Calculated properties

With r²SCAN, we obtain for LaMnIn₄ (space group Pmma) a mean Bader charge (La) of 1.35 e, a mean Bader charge (Mn) of 0.07 e and a mean Bader charge (In) of -0.35 e. With r²SCAN, we obtain for Ca2AgGe2Si (space group Fmmm) a mean Bader charge (Ca) of 1.42 e, a mean Bader charge (Ag) of -0.68 e, a mean Bader charge (Ge) of -0.84 e and a mean Bader charge (Si) of -0.48 e. With r²SCAN, we obtain for Sr3CuIn3 (space group C2/m) a mean Bader charge (Sr) of 1.30 e, a mean Bader charge (Cu) of -0.77 e and a mean Bader charge (In) of -1.05 e. With r²SCAN, we obtain for Al4B6O15 (space group R3) a mean Bader charge (Al) of 2.60 e, a mean Bader charge (B) of 2.44 e and a mean Bader charge (O) of -1.67 e. With r2SCAN+rVV10, we obtain for Cs2PbBr6 (space group Fm-3m) a mean Bader charge (Cs) of 0.86 e, a mean Bader charge (Pb) of 1.44 e and a mean Bader charge (Br) of -0.53 e. Calculations on scheelite-type RbTcO₄ with r²SCAN yield a mean Bader charge (Rb) of 0.91 e, a mean Bader charge (Tc) of 2.61 e and a mean Bader charge (O) of -0.88 e. With r2SCAN+rVV10, we obtain for beta-Hg₂MoO₄ (space group P2₁/c) a mean Bader charge (Hg) of 0.68 e, a mean Bader charge (Mo) of 2.70 e and a mean Bader charge (O) of -1.01 e. With r²SCAN, we obtain for Au₃ZnGa₂ (space group Pmmn) a mean Bader charge (Au) of -0.62 e, a mean Bader charge (Zn) of 0.55 e and a mean Bader charge (Ga) of 0.65 e. With r2SCAN+rVV10, we obtain for LiTlZrCl₆ (space group P3̄1c) a mean Bader charge (Li) of 0.91 e, a mean Bader charge (Tl) of 0.80 e, a mean Bader charge (Zr) of 2.46 e and a mean Bader charge (Cl) of -0.70 e. With r2SCAN+rVV10, we obtain for Ca₄RhCuZn₂ (space group P6̄m2) a mean Bader charge (Ca) of 1.13 e, a mean Bader charge (Rh) of -1.73 e, a mean Bader charge (Cu) of -1.11 e and a mean Bader charge (Zn) of -0.83 e. With r²SCAN, we obtain for Fr₂CuF₈ (space group I4/mmm) a mean Bader charge (Fr) of 0.96 e, a mean Bader charge (Cu) of 1.82 e and a mean Bader charge (F) of -0.47 e. Calculations on Y₃Mg₃Ag₂ (space group P6̄2m) with r²SCAN yield a mean Bader charge (Y) of 1.43 e, a mean Bader charge (Mg) of 0.33 e and a mean Bader charge (Ag) of -2.63 e. With r2SCAN+rVV10, we obtain for Fr2NaAmCl6 (space group Fm-3m) a mean Bader charge (Fr) of 0.89 e, a mean Bader charge (Na) of 0.88 e, a mean Bader charge (Am) of 2.00 e and a mean Bader charge (Cl) of -0.78 e. Calculations on Ca₃GaAs₃ (space group Pnma) with r²SCAN yield a mean Bader charge (Ca) of 1.43 e, a mean Bader charge (Ga) of 0.53 e and a mean Bader charge (As) of -1.60 e. With r2SCAN+rVV10, we obtain for Ag₂CuRhCl₆ (space group P1) a mean Bader charge (Ag) of 0.60 e, a mean Bader charge (Cu) of 0.71 e, a mean Bader charge (Rh) of 0.99 e and a mean Bader charge (Cl) of -0.48 e. Calculations on La₄PCl₅ (space group C2/m) with r2SCAN+rVV10 yield a mean Bader charge (La) of 1.56 e, a mean Bader charge (P) of -2.13 e and a mean Bader charge (Cl) of -0.83 e. With r²SCAN, we obtain for MnAu₆Ge (space group I4/mmm) a mean Bader charge (Mn) of 1.07 e, a mean Bader charge (Au) of -0.26 e and a mean Bader charge (Ge) of 0.50 e. Calculations on Ag₂AsS₂ (space group C2/m) with r²SCAN yield a mean Bader charge (Ag) of 0.39 e, a mean Bader charge (As) of 0.56 e and a mean Bader charge (S) of -0.67 e. With r²SCAN, we obtain for Au₄GeBi (space group F4̄3m) a mean Bader charge (Au) of -0.23 e, a mean Bader charge (Ge) of 0.31 e and a mean Bader charge (Bi) of 0.63 e. With r²SCAN, we obtain for SrMg2In2 (space group P4/nmm) a mean Bader charge (Sr) of 1.35 e, a mean Bader charge (Mg) of 1.28 e and a mean Bader charge (In) of -1.96 e. With r²SCAN, we obtain for Sc7C2Bi3 (space group Cmmm) a mean Bader charge (Sc) of 1.45 e, a mean Bader charge (C) of -2.37 e and a mean Bader charge (Bi) of -1.81 e. Calculations on Sr6Au2Zn (space group Fmmm) with r2SCAN+rVV10 yield a mean Bader charge (Sr) of 0.97 e, a mean Bader charge (Au) of -2.04 e and a mean Bader charge (Zn) of -1.77 e. Calculations on Gd3Si6N11 (space group P4bm) with r²SCAN yield a mean Bader charge (Gd) of 2.03 e, a mean Bader charge (Si) of 3.19 e and a mean Bader charge (N) of -2.29 e. Calculations on filled skutterudite BaFe₄P₁₂ with r²SCAN yield a mean Bader charge (Ba) of 1.22 e, a mean Bader charge (Fe) of 0.38 e and a mean Bader charge (P) of -0.23 e.